## ordered In0.75Al0.25N (space group Pmn21, No. 31)
r2SCAN with spin-orbit coupling results
valence-band-edge spin splitting calculated with r²SCAN: 0.000 meV
linear-in-k spin-splitting parameter of the valence band edge from r²SCAN: 0.02 eV Å
Rashba-like share of the spin pattern at the top of the valence band (r2SCAN meta-GGA): 0.00 %
r2SCAN spin splitting at the conduction band minimum: 0.000 meV
r2SCAN k-linear spin-splitting coefficient at the CBM: 0.02 eV Å

## RuBi2Sb2I2 (space group Cm)
r2SCAN with spin-orbit coupling results
valence-band-edge spin splitting calculated with r²SCAN: 99 meV
r2SCAN spin splitting at the conduction band minimum: 11 meV
r2SCAN k-linear spin-splitting coefficient at the CBM: 0.27 eV Å
Rashba character of the spin texture around the conduction band minimum in r²SCAN: 96 %
fraction of the CBM spin texture along a single axis (r2SCAN): 70 %